Crystal, Space group, Functional, Remark, Result
triclinic K2Sb2Si5O16, "P1, triclinic", DFT (r2SCAN), -, magnetic moment 0.00 μB per formula unit
tetragonal CuCd4O5, "I4/m, tetragonal", DFT (r2SCAN), other calculations of this phase find no net moment, magnetic moment per formula unit 1.04 μB
B1 NpSe, -, DFT-PBEsol, another spin order may be lower, net moment 4.18 μB/formula unit
cubic TlLi2Sb, "Fm-3m, cubic", DFT (r2SCAN), -, net magnetic moment 0.00 μB/formula unit
rhombohedral Co3Lu, "R-3m, rhombohedral", RPBE, -, net moment per formula unit 3.79 μB
orthorhombic Mn3KO6, "Cmcm, orthorhombic", r²SCAN+U+rVV10, -, magnetic moment 0.00 μB per formula unit
trigonal Ni9CoMn2, "P-3m1, trigonal", hybrid DFT (HSE06), another spin order may be lower, magnetic moment per formula unit 16.35 μB
monoclinic SnY5Se5, "C2/m, monoclinic", DFT (r2SCAN), -, net moment 0.00 μB/formula unit
rhombohedral Al2YGdO6, "R32, rhombohedral", PW91, another spin order may be lower, magnetic moment 7.0 μB/formula unit
hexagonal MnPtGa, P63/mmc, rev-vdW-DF2, in its own antiferromagnetic order, net magnetic moment 0.00 μB/formula unit
Ga-jadeite (GaNaSi2O6), -, hybrid DFT (HSE06), -, total magnetic moment 0.00 μB per formula unit
Li2BaGeSe4, I-42m, r²SCAN+rVV10, -, net moment per formula unit 0.00 μB
NaCaC2N, Cm, DFT (r2SCAN), -, total spin moment 0.00 μB/formula unit
orthorhombic Au5Mo, "Amm2, orthorhombic", DFT-PBEsol, another spin order may be lower, magnetic moment 0.84 μB per formula unit
BaNiSn3, I4mm, r²SCAN+rVV10, -, magnetic moment 0.00 μB per formula unit
CrSe2, P-3m1, hybrid DFT (HSE06), -, magnetic moment 2.37 μB/formula unit
orthorhombic W5SrSi3, "Imma, orthorhombic", DFT (r2SCAN), -, magnetic moment 0.00 μB per formula unit
trigonal InPt2Na2, "P-3m1, trigonal", DFT (r2SCAN), -, magnetic moment 0.00 μB per formula unit
2H-NiAgO2, "P6_3/mmc, hexagonal", DFT-PBEsol, -, magnetic moment 0.79 μB per formula unit
trigonal SbP6Cl3, "P31m, trigonal", r²SCAN+rVV10, -, magnetic moment 0.00 μB/formula unit
tetragonal Pd5MnAl4, "P4/mmm, tetragonal", DFT-PBEsol, not the ground state, total magnetic moment 4.26 μB/formula unit
rhombohedral PaIn2HgI6, "R3, rhombohedral", r²SCAN+rVV10, -, magnetic moment per formula unit 1.0 μB
tetragonal PtTa2, "P4/nmm, tetragonal", DFT (r2SCAN), -, net magnetic moment per formula unit 0.00 μB
tetragonal Ni8IrCoNb2, "P-4m2, tetragonal", DFT (r2SCAN), another spin order may be lower, net moment 4.12 μB/formula unit